{"compound": "perovskite KMgF3", "space_group": "Pm-3m", "method": "PBEsol, harmonic, on the crystal relaxed again in that", "highest phonon at Γ with LO-TO splitting [cm⁻¹]": 552}
{"compound": "pyrochlore Y2Ti2O7", "method": "r²SCAN+D4", "highest phonon at Γ with LO-TO splitting [cm⁻¹]": 791}
{"compound": "rock-salt KCl", "method": "r²SCAN+rVV10", "highest phonon at Γ with LO-TO splitting [cm⁻¹]": 218, "LO phonon at Γ [cm⁻¹]": 218, "experiment": "zone-centre LO phonon 212 cm⁻¹ (derived from TO frequency and measured dielectric constants, Lyddane-Sachs-Teller relation)"}